Simulation summary

According to r²SCAN, SrAu$_{6}$In$_{2}$Al$_{2}$ (space group No. 12) has an In quadrupolar coupling magnitude of 154 MHz, a highest-frequency In NQR line of 25.7 MHz, a V$_{zz}$(Al) of -0.56 ×10²¹ V/m², an EFG asymmetry parameter η at the Al site of 0.97, an Al quadrupolar coupling magnitude of 1.99 MHz and a highest-frequency Al NQR line of 0.529 MHz.
At the r²SCAN level, Co2MnO5(OH) (space group Pmn21) shows an E$_{form}$ of -1.41 eV per atom.